Compound	Symmetry	Theory	Result
NbI3BrCl	P-1	r2SCAN+rVV10	quadrupole coupling size (Br) 101 MHz; highest NQR line (Br) 50.7 MHz; field gradient Vzz (Cl) 6.47 ×10²¹ V/m²; field gradient's asymmetry (Cl) 0.04; quadrupole coupling size (Cl) 12.8 MHz; highest NQR line (Cl) 6.40 MHz
BiSn2Ni	P2_1/m	PBEsol	volume 22 Å³/atom